Computed values

KNaNbOF5 in Pna21 by r²SCAN -> vibrational entropy at 50 K 26.1 J/(mol K), vibrational entropy at 100 K 79.2 J/(mol K), vibrational entropy at 200 K 174.6 J/(mol K), vibrational entropy at 298 K 245.7 J/(mol K), vibrational entropy at 600 K 387.9 J/(mol K), vibrational entropy at 1000 K 498.6 J/(mol K)
ZnPdGaO₄ in C2/m, No. 12 by r²SCAN -> vibrational entropy at 50 K 7.0 J/(mol K), vibrational entropy at 100 K 30.1 J/(mol K), vibrational entropy at 200 K 85.4 J/(mol K), vibrational entropy at 298 K 135.1 J/(mol K), vibrational entropy at 600 K 240.8 J/(mol K), vibrational entropy at 1000 K 326.9 J/(mol K)
BiSc(BO₃)₂ in R3̄, No. 148 by r²SCAN -> vibrational entropy at 50 K 14 J/(mol K), vibrational entropy at 100 K 48 J/(mol K), vibrational entropy at 200 K 117 J/(mol K), vibrational entropy at 298 K 176 J/(mol K), vibrational entropy at 600 K 309 J/(mol K), vibrational entropy at 1000 K 424 J/(mol K)
AgBS₂ in I4̄2d, No. 122 by r²SCAN -> vibrational entropy at 50 K 15.2 J/(mol K), vibrational entropy at 100 K 36.4 J/(mol K), vibrational entropy at 200 K 74.0 J/(mol K), vibrational entropy at 298 K 103.6 J/(mol K), vibrational entropy at 600 K 165.2 J/(mol K), vibrational entropy at 1000 K 214.4 J/(mol K)
Ba2NiUO6 in Fm-3m by r²SCAN+U -> vibrational entropy at 50 K 24 J/(mol K), vibrational entropy at 100 K 80 J/(mol K), vibrational entropy at 200 K 183 J/(mol K), vibrational entropy at 298 K 262 J/(mol K), vibrational entropy at 600 K 421 J/(mol K), vibrational entropy at 1000 K 544 J/(mol K)
Sr4OI6 in P63mc by r²SCAN+rVV10 -> vibrational entropy at 50 K 107 J/(mol K), vibrational entropy at 100 K 240 J/(mol K), vibrational entropy at 200 K 407 J/(mol K), vibrational entropy at 298 K 512 J/(mol K), vibrational entropy at 600 K 701 J/(mol K), vibrational entropy at 1000 K 839 J/(mol K)
Ca₅Ge₃ in I4/mcm, No. 140 by r²SCAN -> vibrational entropy at 50 K 28.8 J/(mol K), vibrational entropy at 100 K 100.8 J/(mol K), vibrational entropy at 200 K 214.4 J/(mol K), vibrational entropy at 298 K 288.8 J/(mol K), vibrational entropy at 600 K 424.8 J/(mol K), vibrational entropy at 1000 K 526.4 J/(mol K)
Fe₂P₂O₇ (iron(II) pyrophosphate) in P2₁/c, No. 14 by r²SCAN+U -> vibrational entropy at 50 K 12 J/(mol K), vibrational entropy at 100 K 47 J/(mol K), vibrational entropy at 200 K 122 J/(mol K), vibrational entropy at 298 K 187 J/(mol K), vibrational entropy at 600 K 336 J/(mol K), vibrational entropy at 1000 K 463 J/(mol K)
Ca2YMoO6 in P21/c by r²SCAN+U -> vibrational entropy at 50 K 11 J/(mol K), vibrational entropy at 100 K 49 J/(mol K), vibrational entropy at 200 K 136 J/(mol K), vibrational entropy at 298 K 209 J/(mol K), vibrational entropy at 600 K 363 J/(mol K), vibrational entropy at 1000 K 485 J/(mol K)
clinopyroxene MgGeO3 in C2/c by r²SCAN -> vibrational entropy at 50 K 2.5 J/(mol K), vibrational entropy at 100 K 14.0 J/(mol K), vibrational entropy at 200 K 47.0 J/(mol K), vibrational entropy at 298 K 78.0 J/(mol K), vibrational entropy at 600 K 149.5 J/(mol K), vibrational entropy at 1000 K 209.5 J/(mol K); vs observed: MgGeO3 (phase not stated): standard entropy 70.5 J/(mol K) (298 K)
BaCaSi in P4/nmm, No. 129 by r²SCAN -> vibrational entropy at 50 K 19.5 J/(mol K), vibrational entropy at 100 K 47.7 J/(mol K), vibrational entropy at 200 K 90.3 J/(mol K), vibrational entropy at 298 K 118.2 J/(mol K), vibrational entropy at 600 K 169.2 J/(mol K), vibrational entropy at 1000 K 207.0 J/(mol K)
Er3Al5O12 in Ia-3d by r²SCAN -> vibrational entropy at 50 K 14 J/(mol K), vibrational entropy at 100 K 60 J/(mol K), vibrational entropy at 200 K 182 J/(mol K), vibrational entropy at 298 K 304 J/(mol K), vibrational entropy at 600 K 586 J/(mol K), vibrational entropy at 1000 K 824 J/(mol K)
BaBe₂(BO₃)₂ in Fddd, No. 70 by r²SCAN -> vibrational entropy at 50 K 13 J/(mol K), vibrational entropy at 100 K 43 J/(mol K), vibrational entropy at 200 K 102 J/(mol K), vibrational entropy at 298 K 157 J/(mol K), vibrational entropy at 600 K 293 J/(mol K), vibrational entropy at 1000 K 415 J/(mol K)
SrCaAg2As2 in P-3m1 by r²SCAN -> vibrational entropy at 50 K 40.2 J/(mol K), vibrational entropy at 100 K 105.0 J/(mol K), vibrational entropy at 200 K 194.4 J/(mol K), vibrational entropy at 298 K 251.4 J/(mol K), vibrational entropy at 600 K 354.6 J/(mol K), vibrational entropy at 1000 K 430.2 J/(mol K)
Fe₂P (diiron phosphide) in P6̄2m, No. 189 by r²SCAN -> vibrational entropy at 50 K 3.0 J/(mol K), vibrational entropy at 100 K 16.2 J/(mol K), vibrational entropy at 200 K 47.1 J/(mol K), vibrational entropy at 298 K 71.4 J/(mol K), vibrational entropy at 600 K 120.0 J/(mol K), vibrational entropy at 1000 K 157.5 J/(mol K); vs observed: standard entropy 72.4 J/(mol K) (298 K)
Co₄SnSe₈ in F4̄3m, No. 216 by r²SCAN -> vibrational entropy at 50 K 36 J/(mol K), vibrational entropy at 100 K 126 J/(mol K), vibrational entropy at 200 K 291 J/(mol K), vibrational entropy at 298 K 407 J/(mol K), vibrational entropy at 600 K 624 J/(mol K), vibrational entropy at 1000 K 788 J/(mol K)
YScO₂Se in P2₁/m, No. 11 by r²SCAN -> vibrational entropy at 50 K 9.0 J/(mol K), vibrational entropy at 100 K 33.0 J/(mol K), vibrational entropy at 200 K 80.5 J/(mol K), vibrational entropy at 298 K 118.5 J/(mol K), vibrational entropy at 600 K 197.0 J/(mol K), vibrational entropy at 1000 K 258.5 J/(mol K)
HfNb₂C₃ in P3̄m1, No. 164 by r²SCAN -> vibrational entropy at 50 K 4.8 J/(mol K), vibrational entropy at 100 K 25.8 J/(mol K), vibrational entropy at 200 K 70.8 J/(mol K), vibrational entropy at 298 K 110.4 J/(mol K), vibrational entropy at 600 K 198.6 J/(mol K), vibrational entropy at 1000 K 271.2 J/(mol K)
Heusler Ni₂NbAl by r²SCAN -> vibrational entropy at 50 K 15.6 J/(mol K), vibrational entropy at 100 K 46.8 J/(mol K), vibrational entropy at 200 K 98.4 J/(mol K), vibrational entropy at 298 K 134.4 J/(mol K), vibrational entropy at 600 K 201.2 J/(mol K), vibrational entropy at 1000 K 251.6 J/(mol K)
orthorhombic diarsenic pentoxide (As2O5) by r²SCAN -> vibrational entropy at 50 K 5.6 J/(mol K), vibrational entropy at 100 K 22.4 J/(mol K), vibrational entropy at 200 K 65.8 J/(mol K), vibrational entropy at 298 K 107.8 J/(mol K), vibrational entropy at 600 K 204.4 J/(mol K), vibrational entropy at 1000 K 287.0 J/(mol K); vs observed: standard entropy 105.4 J/(mol K)
TaVO₅ in P2₁/c, No. 14 by r²SCAN -> vibrational entropy at 50 K 12.6 J/(mol K), vibrational entropy at 100 K 40.6 J/(mol K), vibrational entropy at 200 K 97.3 J/(mol K), vibrational entropy at 298 K 144.2 J/(mol K), vibrational entropy at 600 K 246.4 J/(mol K), vibrational entropy at 1000 K 329.7 J/(mol K)
ZrNF (zirconium nitride fluoride) in P2₁/c, No. 14 by r²SCAN -> vibrational entropy at 50 K 2.7 J/(mol K), vibrational entropy at 100 K 12.9 J/(mol K), vibrational entropy at 200 K 37.5 J/(mol K), vibrational entropy at 298 K 58.5 J/(mol K), vibrational entropy at 600 K 103.5 J/(mol K), vibrational entropy at 1000 K 140.1 J/(mol K)
Cd₂Sn₂AsP₃ in C2, No. 5 by r²SCAN+rVV10 -> vibrational entropy at 50 K 44.0 J/(mol K), vibrational entropy at 100 K 105.6 J/(mol K), vibrational entropy at 200 K 204.8 J/(mol K), vibrational entropy at 298 K 275.2 J/(mol K), vibrational entropy at 600 K 408.0 J/(mol K), vibrational entropy at 1000 K 508.8 J/(mol K)
InGaVF6 in P312 by r²SCAN+U -> vibrational entropy at 50 K 38.7 J/(mol K), vibrational entropy at 100 K 90.0 J/(mol K), vibrational entropy at 200 K 181.8 J/(mol K), vibrational entropy at 298 K 252.9 J/(mol K), vibrational entropy at 600 K 396.9 J/(mol K), vibrational entropy at 1000 K 508.5 J/(mol K)